Calculated properties

IrPt2AgAl4 (Pmmm) was studied in PBEsol, where its volume of the unit cell equals 115.3 Å³ and its number of formula units Z equals 1.

O1-nickel dioxide was studied in HSE06+D3, where its volume of the unit cell equals 30.25 Å³ and its number of formula units Z equals 1.